Within hybrid DFT (HSE06), ScSb2SeS3Br (space group Cm) (remark: doubtful: it includes the strain energy of another functional's geometry) is found to have an energy relative to the composition-weighted average of ScSb2S4Br and ScSb2Se4Br in their C2/m forms of -6.168 meV atom⁻¹.